Task: estimate the r2SCAN+rVV10 result for I2Te2Zr (space group C2/m, monoclinic).
Answer: I 5p-band center vs. VBM (occupied states) -2.45 eV

Q: What does r2SCAN+rVV10 give for Ba2As2Se5 (space group P21)?
A: The Se 4p-band center vs. VBM (occupied states) is -2.05 eV.